Within r2SCAN, an isolated Si solute atom in Pd3S (Cmcm, #63) (remark: it replaces S) is found to have an E_sol at the solubility limit of 1.16 eV and a ΔV of 0.5 Å³ per solute atom.

SrPdF6 (R-3m, #166) was studied in TASK (remark: doubtful), where its electron band mass equals 1.94 mₑ.

Within r2SCAN with HSE06 band edges, the Sb_Te defect in ScAlTeO6 (P-31c, #163) (remark: further charges may be stable) is found to have a PL FWHM (300 K, electron capture, initial charge 0) of 0.71 eV.

Within r2SCAN+U, LiMnF4 (P21/c, #14) (remark: without LO-TO splitting) is found to have a maximum zone-center phonon frequency (no LO-TO splitting) of 624 cm^-1.

a film of orthorhombic MgSiN2(100) on tetragonal CuInSe2(110), lattice match 2 was studied in r2SCAN+rVV10, where its ideal work of separation (W_sep) equals 1.02 J m-2, its shortest film–substrate distance equals 1.96 angstrom and its interfacial dipole energy equals -0.771 eV.

Within r2SCAN, TiAuSi (Pnma, #62) is found to have a volume-normalized absorption cross section of a small nanosphere in water (400–700 nm) of 13 μm²/μm³ and a volume-normalized absorption cross section of a small nanosphere in water (700–1350 nm) of 4.5 μm²/μm³.

Within r2SCAN, TaMnPd6 (P-6m2, #187) is found to have a formation energy from the elements of -0.45 eV atom⁻¹.

Within r2SCAN, RbK2ReO4 (I-4) (-1.6% biaxial strain in the (001) plane) is found to have a lowest optical phonon frequency at Γ (imaginary shown as negative) of 72.42 cm^-1.